r2SCAN meta-GGA gives Y5MgIn3 [P63/mcm, no. 193] a slope of ln(magnetic moment) vs. ln(volume) of -0.95 and a bulk modulus −V(∂P/∂V) of 56.4 GPa.

r2SCAN meta-GGA predicts that perovskite-type NdRh3B (remark: 4f moments left out) has a slope of ln(magnetic moment) vs. ln(volume) of 4.71 and a bulk modulus −V(∂P/∂V) of 185 GPa.

r2SCAN meta-GGA predicts that Y4Ga2S [C2/m, no. 12] has a slope of ln(magnetic moment) vs. ln(volume) of 0.31 and a bulk modulus −V(∂P/∂V) of 67.1 GPa.

r2SCAN meta-GGA predicts that La3GeSi [Pmmn, no. 59] has a slope of ln(magnetic moment) vs. ln(volume) of -3.14 and a bulk modulus −V(∂P/∂V) of 43.3 GPa.

r2SCAN meta-GGA gives Y2Co3Si5 [Ibam, no. 72] a slope of ln(magnetic moment) vs. ln(volume) of 3.52 and a bulk modulus −V(∂P/∂V) of 147 GPa.

r2SCAN meta-GGA gives FeGeAsO [Pmc21, no. 26] a slope of ln(magnetic moment) vs. ln(volume) of 0.47 and a bulk modulus −V(∂P/∂V) of 69.6 GPa.

r2SCAN meta-GGA gives Pd5PtCu4 [P4/mmm, no. 123] a slope of ln(magnetic moment) vs. ln(volume) of 0.37 and a bulk modulus −V(∂P/∂V) of 183 GPa.

r2SCAN meta-GGA predicts that HfFeIrGa [F-43m, no. 216] has a slope of ln(magnetic moment) vs. ln(volume) of 6.39 and a bulk modulus −V(∂P/∂V) of 188 GPa.

r2SCAN meta-GGA gives Mn6Fe7 [R-3m, no. 166] a slope of ln(magnetic moment) vs. ln(volume) of 0.79 and a bulk modulus −V(∂P/∂V) of 116 GPa.

r2SCAN meta-GGA gives Ag7SiF12 [R-3] a slope of ln(magnetic moment) vs. ln(volume) of -0.60 and a bulk modulus −V(∂P/∂V) of 32.3 GPa.

r2SCAN meta-GGA gives Ti10Ga6N [P-31m, no. 162] a slope of ln(magnetic moment) vs. ln(volume) of 1.41 and a bulk modulus −V(∂P/∂V) of 133 GPa.

r2SCAN meta-GGA gives BaSc(BO3)2 [R-3, no. 148] a slope of ln(magnetic moment) vs. ln(volume) of 0.13 and a bulk modulus −V(∂P/∂V) of 75.7 GPa.

r2SCAN+rVV10 predicts that Ba2AlBiSb [Pmmn, no. 59] has a slope of ln(magnetic moment) vs. ln(volume) of -1.75 and a bulk modulus −V(∂P/∂V) of 29.4 GPa.

r2SCAN meta-GGA predicts that ScFe2Ge2 [I4/mmm, no. 139] has a slope of ln(magnetic moment) vs. ln(volume) of 0.63 and a bulk modulus −V(∂P/∂V) of 119 GPa.

r2SCAN meta-GGA gives Hf3MnAl3Ge2 [P-62m, no. 189] a slope of ln(magnetic moment) vs. ln(volume) of 11.6 and a bulk modulus −V(∂P/∂V) of 130 GPa.

r2SCAN meta-GGA gives Fe3Pt3Cu2 [Immm] a slope of ln(magnetic moment) vs. ln(volume) of 0.35 and a bulk modulus −V(∂P/∂V) of 201 GPa.

r2SCAN meta-GGA gives Zr6Ga2C [P21/c] a slope of ln(magnetic moment) vs. ln(volume) of 6.57 and a bulk modulus −V(∂P/∂V) of 107 GPa.

r2SCAN meta-GGA predicts that Mn2Pd5Pt2 [P-1, no. 2] has a slope of ln(magnetic moment) vs. ln(volume) of 0.36 and a bulk modulus −V(∂P/∂V) of 178 GPa.

r2SCAN meta-GGA predicts that Nb3Fe8Ga [P3m1] has a slope of ln(magnetic moment) vs. ln(volume) of 1.38 and a bulk modulus −V(∂P/∂V) of 160 GPa.

r2SCAN meta-GGA predicts that MnFeB [Cmcm, no. 63] has a slope of ln(magnetic moment) vs. ln(volume) of 1.16 and a bulk modulus −V(∂P/∂V) of 196 GPa.

r2SCAN meta-GGA gives hexagonal MnPtGa [P63/mmc] a slope of ln(magnetic moment) vs. ln(volume) of 0.35 and a bulk modulus −V(∂P/∂V) of 146 GPa.

r2SCAN meta-GGA gives Hf3Co2Rh [P4/mmm, no. 123] a slope of ln(magnetic moment) vs. ln(volume) of 1.45 and a bulk modulus −V(∂P/∂V) of 163 GPa.

r2SCAN+U+rVV10 predicts that C2H6MnO6 [P21/c, no. 14] has a slope of ln(magnetic moment) vs. ln(volume) of 0.01 and a bulk modulus −V(∂P/∂V) of 23.9 GPa.

r2SCAN meta-GGA predicts that Mn4AlGe [Pmc21] has a slope of ln(magnetic moment) vs. ln(volume) of 0.90 and a bulk modulus −V(∂P/∂V) of 80.6 GPa.

r2SCAN meta-GGA gives EuBe13 [Fm-3c, no. 226] a slope of ln(magnetic moment) vs. ln(volume) of 0.07 and a bulk modulus −V(∂P/∂V) of 102 GPa.

r2SCAN meta-GGA gives La3Co [Cmcm, no. 63] a slope of ln(magnetic moment) vs. ln(volume) of 3.44 and a bulk modulus −V(∂P/∂V) of 23.1 GPa.

r2SCAN meta-GGA predicts that CrNiPt3 [Cmcm] has a slope of ln(magnetic moment) vs. ln(volume) of 1.16 and a bulk modulus −V(∂P/∂V) of 224 GPa.

r2SCAN meta-GGA gives HfTiMnCo [F-43m] a slope of ln(magnetic moment) vs. ln(volume) of 3.28 and a bulk modulus −V(∂P/∂V) of 169 GPa.

r2SCAN+rVV10 predicts that BaSrNi3 [P3m1, no. 156] has a slope of ln(magnetic moment) vs. ln(volume) of 0.71 and a bulk modulus −V(∂P/∂V) of 33.1 GPa.

r2SCAN meta-GGA gives La2AgIn [Fm-3m, no. 225] a slope of ln(magnetic moment) vs. ln(volume) of -4.57 and a bulk modulus −V(∂P/∂V) of 50.3 GPa.

r2SCAN+U predicts that Cu3Mn(PO4)4 [Pm, no. 6] has a slope of ln(magnetic moment) vs. ln(volume) of 0.32 and a bulk modulus −V(∂P/∂V) of 74.9 GPa.

r2SCAN meta-GGA gives NbCoRhZn [F-43m, no. 216] a slope of ln(magnetic moment) vs. ln(volume) of 1.31 and a bulk modulus −V(∂P/∂V) of 200 GPa.